Computed values

formula; symmetry; method; remark; activation barrier Ea for dissociating gaseous H2 on the surface, calculated with the RPBE functional [eV]; RPBE activation energy for H2* dissociation [eV]; ETS for H2 dissociation in RPBE [eV]; DFT-RPBE energy of side-by-side H2 dissociation products [eV]
Ga3Hf2Ni (20-1) surface; No. 8; RPBE; on the first side of (20−1), next to Ga and Hf; 0.14; 0.36; 0.14; -0.27